formula & symmetry & case & theory & remark & result \\
\hline
CrWN2 & #160 & - & vdW-DF-cx & not the ground state & theoretical band gap 0.00 eV \\
WPd3 & I4/mmm & +2% uniaxial strain along [110], other dimensions held & r²SCAN & - & lowest optical phonon at the zone centre (negative if imaginary) 102.3 cm⁻¹ \\
Y3Ge4 (001)/hexagonal gallium nitride (10-10) & - & - & r2SCAN+rVV10 & this method failed a lab check: work of separation & work of separation 2.51 J/m² \\
Ca3AgZnAl11Te20 & #1 & - & r²SCAN & - & formation energy -0.73 eV/atom \\
Mg2MnVO6 & #1 & - & r2SCAN+U & without LO-TO splitting & highest zone-center phonon 728 cm-1 \\
Ta3Ti3Ir2 & R32 & - & MACE-MPA-0 (machine-learned potential) & - & bulk modulus 208 GPa \\
Ag3Cu3P2S8 & P1 & - & r²SCAN & signs depend on the cell's orientation & piezoelectric strain coefficient (d11) 4.9 pC/N; piezoelectric strain coefficient (d12) -2.0 pC/N; piezoelectric strain coefficient (d13) -3.3 pC/N; piezoelectric strain coefficient (d14) -0.2 pC/N; piezoelectric strain coefficient (d15) -0.4 pC/N; piezoelectric strain coefficient (d16) -1.0 pC/N \\
VFe2Ru & #216 & - & r²SCAN & - & absorption of a small sphere in water (400 to 700 nm) 8.0 μm²/μm³; absorption of a small sphere in water (700 to 1350 nm) 3.6 μm²/μm³ \\
HfW23N48 & #21 & - & r²SCAN & the magnetic order is undecided & largest atomic moment 0.13 μB; magnetisation 0.01 T; size of the spin polarisation at Fermi level 61 % \\
monoclinic HZO (001) [ferroelectric hafnia (100)]/strontium peroxide (001) heterointerface & - & - & r2SCAN+rVV10 with HSE06 band edges & - & valence offset (film less substrate) -1.39 eV; conduction offset (film less substrate) -0.37 eV \\
Co2AlGe2 & #164 & - & LDA & - & bulk modulus 166 GPa \\
ScRu6Ga5 & #65 & - & r²SCAN & - & states at the Fermi level per eV per atom of its element (Sc 3d) 0.21; states at the Fermi level per eV per atom of its element (Ru 4d) 1.34; states at the Fermi level per eV per atom of its element (Ga 4s) 0.023; states at the Fermi level per eV per atom of its element (Ga 4p) 0.15 \\
Li2BaPtCl8 & #2 & - & r2SCAN+rVV10 & - & energy above hull 75 meV/atom; cohesive energy 3.55 eV/atom; density 3.65 g/cm³; formation energy with spin-orbit coupling -1.712 eV/atom \\
SmAgPb & #186 & - & HSE06 & - & undoped Seebeck coefficient with scattering by density of states (300 K) 15 μV/K; undoped Seebeck coefficient with scattering by density of states (600 K) 40 μV/K; undoped Seebeck coefficient with scattering by density of states (900 K) 47 μV/K \\
MgZnSeS & #160 & Li-for-Zn substitution & DD-RSH-CAM & further charges may be stable & transition level above valence band (0/-1) 0.64 eV; transition level below conduction band (0/-1) 3.22 eV \\
MoP2O7 & C2/c & - & r2SCAN+U & - & energy above hull 14 meV/atom; density 3.57 g/cm³ \\